According to EAM (force field), Ti5Ta [P-62m] (+2.4% uniaxial strain along [0001], other dimensions held) has an E$_{strain}$ of 6.460 meV atom⁻¹ and a tension-positive uniaxial stress of 4.657 GPa.